{"formula": "PdF3", "sg": "P321", "case": "at 300 K", "xc": "r²SCAN", "median mean free path Λ of thermal energy carriers [nm]": 11, "median group velocity vg of the heat carriers [km s⁻¹]": 2.1, "median relaxation time of heat-carrying phonons [ps]": 4.5}
{"formula": "Ca2NaIO6", "sg": "P2_1/c, #14", "case": "at T = 300 K", "xc": "r²SCAN", "median mean free path Λ of thermal energy carriers [nm]": 21, "median group velocity vg of the heat carriers [km s⁻¹]": 3.2, "median relaxation time of heat-carrying phonons [ps]": 5.4}
{"formula": "TlNdS2", "sg": "R-3m", "case": "at 300 K", "xc": "r²SCAN+rVV10", "median mean free path Λ of thermal energy carriers [nm]": 10, "median group velocity vg of the heat carriers [km s⁻¹]": 2.0, "median relaxation time of heat-carrying phonons [ps]": 5.2}
{"formula": "YAsS3", "sg": "Ama2", "case": "at 300 K", "xc": "r²SCAN+rVV10", "median mean free path Λ of thermal energy carriers [nm]": 10, "median group velocity vg of the heat carriers [km s⁻¹]": 1.9, "median relaxation time of heat-carrying phonons [ps]": 5.6}
{"formula": "Al4CdO7", "sg": "C2/c, #15", "case": "at T = 600 K", "xc": "r²SCAN", "median mean free path Λ of thermal energy carriers [nm]": 19, "median group velocity vg of the heat carriers [km s⁻¹]": 3.1, "median relaxation time of heat-carrying phonons [ps]": 5.0}
{"formula": "Nb5Si3", "sg": "I4/mcm, #140", "case": "at T = 300 K", "xc": "r²SCAN", "median mean free path Λ of thermal energy carriers [nm]": 180, "median group velocity vg of the heat carriers [km s⁻¹]": 3.9, "median relaxation time of heat-carrying phonons [ps]": 47}
{"formula": "AuSr2P", "sg": "P2_1/m, #11", "case": "at T = 600 K", "xc": "r²SCAN+rVV10", "median mean free path Λ of thermal energy carriers [nm]": 16, "median group velocity vg of the heat carriers [km s⁻¹]": 1.8, "median relaxation time of heat-carrying phonons [ps]": 7.6}
{"formula": "Ni2Co(PO4)2", "sg": "P21", "case": "at 600 K", "xc": "r²SCAN+U", "median mean free path Λ of thermal energy carriers [nm]": 17, "median group velocity vg of the heat carriers [km s⁻¹]": 3.3, "median relaxation time of heat-carrying phonons [ps]": 4.4}
{"formula": "Ta2Mn2Mg2O9", "sg": "P-3c1, #165", "case": "at T = 300 K", "xc": "r²SCAN+U", "median mean free path Λ of thermal energy carriers [nm]": 50, "median group velocity vg of the heat carriers [km s⁻¹]": 3.1, "median relaxation time of heat-carrying phonons [ps]": 12}
{"formula": "AgAsO2", "sg": "C2", "case": "at 300 K", "xc": "r²SCAN", "median mean free path Λ of thermal energy carriers [nm]": 15, "median group velocity vg of the heat carriers [km s⁻¹]": 1.8, "median relaxation time of heat-carrying phonons [ps]": 7.6}
{"formula": "LTT NiLa2O4", "case": "at T = 300 K", "xc": "r²SCAN+U", "median mean free path Λ of thermal energy carriers [nm]": 14, "median group velocity vg of the heat carriers [km s⁻¹]": 2.9, "median relaxation time of heat-carrying phonons [ps]": 4.2}
{"formula": "Sr2BaTe3", "sg": "P-3m1, #164", "case": "at T = 600 K", "xc": "r²SCAN+rVV10", "median mean free path Λ of thermal energy carriers [nm]": 13, "median group velocity vg of the heat carriers [km s⁻¹]": 1.7, "median relaxation time of heat-carrying phonons [ps]": 6.8}
{"formula": "RhGaSe3", "sg": "Pnma, #62", "case": "at T = 600 K", "xc": "r²SCAN+rVV10", "median mean free path Λ of thermal energy carriers [nm]": 33, "median group velocity vg of the heat carriers [km s⁻¹]": 1.9, "median relaxation time of heat-carrying phonons [ps]": 16}
{"formula": "Pt3Ca2O8", "sg": "C2/m, #12", "case": "at T = 300 K", "xc": "r²SCAN", "median mean free path Λ of thermal energy carriers [nm]": 84, "median group velocity vg of the heat carriers [km s⁻¹]": 2.6, "median relaxation time of heat-carrying phonons [ps]": 26}
{"formula": "Ce3NaGeS7", "sg": "P6_3, #173", "case": "at T = 600 K", "xc": "r²SCAN", "median mean free path Λ of thermal energy carriers [nm]": 20, "median group velocity vg of the heat carriers [km s⁻¹]": 2.6, "median relaxation time of heat-carrying phonons [ps]": 6.0}
{"formula": "CuS2O7", "sg": "P-1, #2", "case": "at T = 300 K", "xc": "r²SCAN", "median mean free path Λ of thermal energy carriers [nm]": 12, "median group velocity vg of the heat carriers [km s⁻¹]": 2.6, "median relaxation time of heat-carrying phonons [ps]": 4.5}
{"formula": "PdEuKO3", "sg": "C2/m, #12", "case": "at T = 300 K", "xc": "r²SCAN", "median mean free path Λ of thermal energy carriers [nm]": 31, "median group velocity vg of the heat carriers [km s⁻¹]": 2.8, "median relaxation time of heat-carrying phonons [ps]": 11}
{"formula": "InZn2SbO6", "sg": "R3, #146", "case": "at T = 300 K", "xc": "r²SCAN", "median mean free path Λ of thermal energy carriers [nm]": 41, "median group velocity vg of the heat carriers [km s⁻¹]": 3.0, "median relaxation time of heat-carrying phonons [ps]": 12}
{"formula": "In2TiO5", "sg": "Pnma", "case": "at 600 K", "xc": "r²SCAN", "median mean free path Λ of thermal energy carriers [nm]": 20, "median group velocity vg of the heat carriers [km s⁻¹]": 3.3, "median relaxation time of heat-carrying phonons [ps]": 5.1}
{"formula": "La2TeF4", "sg": "R-3m, #166", "case": "at T = 300 K", "xc": "r²SCAN", "median mean free path Λ of thermal energy carriers [nm]": 14, "median group velocity vg of the heat carriers [km s⁻¹]": 2.3, "median relaxation time of heat-carrying phonons [ps]": 6.0}
{"formula": "LiAlPO5H", "sg": "P-1, #2", "case": "at T = 600 K", "xc": "r²SCAN", "median mean free path Λ of thermal energy carriers [nm]": 14, "median group velocity vg of the heat carriers [km s⁻¹]": 4.7, "median relaxation time of heat-carrying phonons [ps]": 2.7}
{"formula": "Zr7Sr2O16", "sg": "R-3, #148", "case": "at T = 600 K", "xc": "r²SCAN", "median mean free path Λ of thermal energy carriers [nm]": 17, "median group velocity vg of the heat carriers [km s⁻¹]": 3.7, "median relaxation time of heat-carrying phonons [ps]": 4.1}
{"formula": "V2Si2O7", "sg": "Fd-3m", "case": "at 300 K", "xc": "r²SCAN+U", "median mean free path Λ of thermal energy carriers [nm]": 2.8, "median group velocity vg of the heat carriers [km s⁻¹]": 4.5, "median relaxation time of heat-carrying phonons [ps]": 0.98}
{"formula": "SnSr5Se6", "sg": "C2/m, #12", "case": "at T = 300 K", "xc": "r²SCAN+rVV10", "median mean free path Λ of thermal energy carriers [nm]": 15, "median group velocity vg of the heat carriers [km s⁻¹]": 2.0, "median relaxation time of heat-carrying phonons [ps]": 7.5}